First-principles data

| crystal | symmetry | system | functional | remark | energy of formation [eV] |
|---|---|---|---|---|---|
| YSc₂Al₃N₆ | P-3m1, No. 164 | neutral Sc monovacancy, 48-atom supercell, referenced to the pure elements | r2SCAN meta-GGA | - | 9.8 |
| HInO2 | P213 | neutral H vacancy, 64-atom cell, from the pure elements | r2SCAN+D4 | - | 2.6 |
| La₃PdAl₃Si₂ | P31m, No. 157 | neutral Si-on-Al antisite defect, 27-atom supercell, referenced to the pure elements | PET-OMat-S (machine-learned potential) | - | 0.5 |
| InAl₅P₆ | C222, No. 21 | neutral P-on-Al antisite defect (site 2 of 3), 24-atom supercell, referenced to the pure elements | HSE06 hybrid DFT | doubtful: it includes the strain energy of another functional's geometry | 3.6 |